First-principles data

Formula; Space group; System; Theory; Remark; Result
FeNi6Pt2; C2/m; -; DFT (r2SCAN); -; computed band gap Eg 0.00 eV
ordered BeZnS0.5Te1.5; P-4m2, #115; -; MS0; -; me* 0.23 m_0
Ag3TaSSe3; R3m; -2.25% biaxial strain in the (0001) plane; BLYP; -; computed band gap Eg 1.42 eV
ZnAl2GeN4; I-42m, #121; Li on the Zn site; r2SCAN with HSE06 band edges; further charges may be stable; luminescence band width at 300 K for capture of an electron by the defect with charge 0 0.57 eV
ordered Y3PtTe1.5Se0.5; C2/m, #12; -; r2SCAN+rVV10; -; "ħω_p 1.92 eV; rms electron group velocity at EF 2.76 ×10⁵ m/s; product of resistivity and mean free path 40.1 ×10⁻¹⁶ Ω m²; ωp,min 1.67 eV; largest intraband plasma frequency 2.21 eV; resistivity × MFP along the best axis 33.7 ×10⁻¹⁶ Ω m²"
Ca5Se4Te; I4/m; -; WC; -; wavenumber of the lowest-lying optical phonon at the Brillouin zone centre (negative if imaginary) 70.05 1/cm
CaRh6SbAs3; P-6m2, #187; -; DFT (r2SCAN); -; "closest Rh–As contact distance 2.44 Å; closest Rh–Sb contact distance 2.61 Å; closest Ca–As contact distance 3.07 Å"
YRhAs; P-62m, #189; -; DFT (r2SCAN); -; worst-axis ρ0λ 26.7 ×10⁻¹⁶ Ω m²
bixbyite In2O3; Ia-3, #206; complex formed by C on the O site and an O vacancy; hybrid DFT (HSE06); "C_O–v_O(+8) may not be converged; the host may rearrange around C_O–v_O(+8)"; "metastable (+8/+7) transition level above the valence band 0.80 eV; metastable (+8/+7) transition level below the conduction band 1.80 eV"
SbAs2I9; P3, #143; -; hybrid DFT (HSE06); -; computed Eg (direct) 2.49 eV
Mg8Pd2Pt; Immm, #71; -; DFT (r2SCAN); -; "ε1 at 633 nm -13; imaginary permittivity ε″ at 633 nm 7.4"
NaCl3; Pnma, #62; -; hybrid DFT (HSE06); -; "computed Eg (direct) 3.96 eV; computed band gap including spin-orbit coupling 3.95 eV"
Ta2IrAl3; P63/mmc, #194; -; SevenNet-l3i5 (machine-learned potential); -; wavenumber of the lowest-lying optical phonon at the Brillouin zone centre (negative if imaginary) 52.01 1/cm
Ba2Mg12Sn7; P-3, #147; -; DFT (r2SCAN); -; me* 0.51 m_0
GdBiO3; R-3, #148; -; DFT (r2SCAN); -; "mean Gd Bader volume 15.4 Å^3; mean Bi Bader volume 19.8 Å^3; mean O Bader volume 14.7 Å^3"
CsLuP2O7; P21/c, #14; -; DFT (r2SCAN); -; "closest P–O contact distance 1.50 Å; closest Lu–O contact distance 2.16 Å; closest Cs–O contact distance 3.08 Å"